When BaMg2Bi2 (P-3m1) is calculated with DFT (r2SCAN), the unit cell volume (5 atoms) is 170.9 Å³.

We ran HSEsol on scheelite ScVO₄ and found that its unit cell volume is 242.5 Å³ and its number of atoms in the cell is 24.

When GdCo₂RhB₂ (Cmmm, #65) is calculated with DFT (r2SCAN), the unit cell volume (Z = 2) is 139.7 Å³.

We ran r2SCAN+rVV10 on AuTaSbS₅ (P-1, #2) and found that its unit cell volume (Z = 2) is 423.5 Å³.

When TaNb11 (Immm) is calculated with DFT (r2SCAN), the unit cell volume (24 atoms) is 431.8 Å³.

When Al6BSb7 (R3m) is calculated with DFT (r2SCAN), the unit cell volume (hexagonal axes, 42 atoms) is 1173 Å³ and the volume per atom is 27.93 Å³.

When Y₂Pd₄Al₅ (Fmmm, #69) is calculated with DFT (r2SCAN), the unit cell volume (Z = 4) is 802.6 Å³ and the volume per atom is 18.24 Å³.

We ran DFT (r2SCAN) on NaNO₂ (P2₁/c, #14) and found that its unit cell volume (Z = 4) is 207.0 Å³.

We ran optB88-vdW on LaAgCdP₂ (P3m1, #156) and found that its unit cell volume is 115.8 Å³ and its number of formula units Z is 1.

We ran MACE-MPA-0 (machine-learned potential) on Sr2PVO6 (P4/mmm) and found that its unit cell volume (10 atoms) is 114.9 Å³ and its volume per atom is 11.49 Å³.

When C15 LuRh2 (Fd-3m) is calculated with DFT (PBEsol), the unit cell volume (Z = 8) is 400.3 Å³.

When Sr12Fe8O27 (P-1) is calculated with r2SCAN+U, the unit cell volume is 602.5 Å³, the number of formula units Z is 1 and the volume per atom is 12.82 Å³.

We ran SevenNet-l3i5 (machine-learned potential) on SnGe₂Te₃ (I4/mmm, #139) and found that its unit cell volume (Z = 2) is 350.4 Å³.

When TaVCr4Ga2 (I4/mmm) is calculated with DFT (PBEsol) (remark: doubtful), the unit cell volume is 208.5 Å³ and the number of formula units Z is 2.

When CsNdCdTe₃ (Cmcm, #63) is calculated with r2SCAN+rVV10, the unit cell volume is 922.8 Å³, the number of formula units Z is 4 and the volume per atom is 38.45 Å³.

We ran DFT (PBEsol) on MgCuInS₃ (Cm, #8) and found that its unit cell volume (12 atoms) is 256.2 Å³.